{"compound": "AlPN2", "space_group": "P-4m2", "method": "TPSS", "unit cell volume [Å³]": 86.30, "number of atoms in the cell": 8, "volume per atom [Å³]": 10.79}
{"compound": "MoWSe3Te", "space_group": "P3m1", "method": "r²SCAN+D3(BJ)", "unit-cell volume [Å³]": 129.8, "number of atoms in the cell": 6}
{"compound": "orthorhombic AuRhGeS4", "space_group": "Imma", "method": "DFT (PBEsol)", "unit cell volume (28 atoms) [Å³]": 513.2, "volume per atom [Å³]": 18.33}
{"compound": "rhombohedral Li4Ni3NbO8", "space_group": "R-3m", "method": "r2SCAN meta-GGA", "volume of the conventional unit cell (hexagonal axes) [Å³]": 431.0, "number of formula units Z": 3}